- Sb<sub>2</sub>SeS<sub>2</sub> (space group P2<sub>1</sub>): r²SCAN cell volume (10 atoms) 307.8 Å³
- Ag (metallic silver) (space group R-3m): GGA-PBEsol unit cell volume (hexagonal axes) 150.0 Å³, number of atoms in the cell 9